First-principles data

compound & symmetry & case & experiment & theory & result \\
\hline
Ba$_{2}$LuSbS$_{2}$ & I4/mmm & - & - & PBEsol, harmonic & top-to-bottom frequency ratio of the lowest-lying gap in the PBEsol phonon spectrum (1 when there is no gap) 1; ZPE (PBEsol) 22.4 meV atom⁻¹; vibrational contribution to the entropy at T = 298 K from DFT-PBEsol 249.0 J/(mol K); constant-volume heat capacity at 298 K (PBEsol, harmonic approximation) 144.6 J/(mol K) \\
CNSeI & Pnma & - & - & a learned potential, harmonic, at constant volume, on a structure that the potential relaxed and DFT didn't & harmonic heat capacity at 298 K by a learned potential 82.8 J/(mol K) \\
rutile tin dioxide (SnO2) & - & at 3 GPa & SnO2 (tetragonal, P42/mnm) at ambient pressure: standard entropy = 49 J/(mol K) (298.15 K) & PBEsol & entropy at 298.15 K 55.50 J/(mol K) \\
half-Heusler titanium cobalt antimonide (TiCoSb) & F$\bar{4}$3m & - & - & PBEsol & lowest zone-centre optic mode frequency (negative when imaginary) 238.3 cm-1; direction-averaged CLTE at room temperature 7.690 ×10⁻⁶ K⁻¹; average Grüneisen parameter at room temperature 1.574; constant-pressure heat capacity at room temperature 68.97 J/(mol K); entropy at 298.15 K 81.84 J/(mol K) \\
YRh$_{2}$Si$_{2}$ & I4/mmm & - & - & PBEsol, quasi-harmonic to first order, at constant pressure, with the electrons' part, if any & constant-pressure heat capacity at room temperature calculated with PBEsol 113.5 J/(mol K) \\
spinel cobalt orthotitanate (Co2TiO4) & Fd$\bar{3}$m & - & - & PET-OMat, harmonic, on a structure that the potential relaxed and DFT didn't & first phononic band gap edge ratio from a machine-learned interatomic potential (upper/lower, 1 when there is no gap) 1.27; vibrational zero-point energy calculated with a machine learning force field 61.9 meV atom⁻¹; vibrational contribution to the entropy at T = 298 K (ML potential) 137.2 J/(mol K) \\
SmHfN$_{2}$ & R$\bar{3}$m & - & - & PBEsol, quasi-harmonic to first order, at constant pressure, with the electrons' part, if any & constant-pressure heat capacity at room temperature calculated with PBEsol 83.6 J/(mol K) \\
nitratine (NaNO3) & R-3c & - & heat capacity = 22.24 cal/(mol K) (II, 298 K), standard entropy = 116 J/(mol K) (298 K) & PET-OMAD-S (machine-learned potential) & direction-averaged CLTE at room temperature 50.54 ×10⁻⁶ K⁻¹; average Grüneisen parameter at room temperature 1.851; constant-pressure heat capacity at room temperature 89.90 J/(mol K); entropy at 298.15 K 110.20 J/(mol K) \\
ordered In$_{0.5}$Al$_{0.5}$Sb & P3m1 & - & - & PBEsol & entropy at 298.15 K 78.26 J/(mol K) \\
CuNiAl$_{2}$ & Fm$\bar{3}$m & - & - & PBEsol & lowest zone-centre optic mode frequency (negative when imaginary) 142.6 cm-1; direction-averaged CLTE at room temperature 13.78 ×10⁻⁶ K⁻¹; average Grüneisen parameter at room temperature 2.068; constant-pressure heat capacity at room temperature 92.96 J/(mol K); entropy at 298.15 K 111.64 J/(mol K) \\
Li$_{2}$AgIn & F$\bar{4}$3m & - & - & PET-OMAD-S (machine-learned potential) & lowest zone-centre optic mode frequency (negative when imaginary) 125.5 cm-1; direction-averaged CLTE at room temperature 23.78 ×10⁻⁶ K⁻¹; average Grüneisen parameter at room temperature 1.572; constant-pressure heat capacity at room temperature 94.24 J/(mol K); entropy at 298.15 K 133.40 J/(mol K) \\
TiTaC2 & P4/mmm & - & - & PBEsol & lowest zone-centre optic mode frequency (negative when imaginary) 240.4 cm-1; direction-averaged CLTE at room temperature 5.263 ×10⁻⁶ K⁻¹; CTE perpendicular to c at room temperature 5.399 ×10⁻⁶ K⁻¹; CTE ∥ c at room temperature 4.990 ×10⁻⁶ K⁻¹; average Grüneisen parameter at room temperature 1.722; constant-pressure heat capacity at room temperature 72.04 J/(mol K) \\